DFT results

According to r2SCAN+rVV10, Rb$_2$NaVSe$_4$ in #70 has a unit-cell volume of 2091 Å³ and a number of formula units Z of 8.
According to rev-vdW-DF2, NiB in Cmcm has a unit-cell volume (8 atoms) of 64.03 Å³ and a volume per atom of 8.004 Å³.
At the r2SCAN level, CaGdAgS$_3$ in #12 shows a unit-cell volume of 537.6 Å³ and a number of formula units Z of 4.
At the r2SCAN level, YbCmO$_4$ in #166 shows a unit-cell volume (hexagonal axes) of 225.2 Å³, a number of atoms in the cell of 18 and a volume per atom of 12.51 Å³.
According to B3LYP, BeHgMg2S4 in R3m has a unit-cell volume (hexagonal axes) of 527.7 Å³ and a number of formula units Z of 3.
According to MACE-MPA-0 (machine-learned potential), Na$_2$LiGa$_3$S$_3$Se$_3$ in #157 has a unit-cell volume of 239.8 Å³, a number of atoms in the cell of 12 and a volume per atom of 19.98 Å³.
At the r2SCAN level, SmRuAsO in #129 shows a unit-cell volume (Z = 2) of 136.3 Å³.
At the PBEsol level, Sc3Rh2Zn in P4/mmm shows a unit-cell volume (6 atoms) of 100.8 Å³.
According to TPSS, Co2PtAl3 in P4/mmm has a unit-cell volume (6 atoms) of 74.53 Å³ and a volume per atom of 12.42 Å³.
At the r2SCAN level, K2LiGdH6 in Fm-3m shows a unit-cell volume (Z = 4) of 636.4 Å³.
At the PBE level, YInGeSiO7 in P1 shows a unit-cell volume of 147.0 Å³ and a number of formula units Z of 1.
At the MACE-MPA-0 (machine-learned potential) level, hcp Cu shows a unit-cell volume (2 atoms) of 24.09 Å³ and a volume per atom of 12.04 Å³.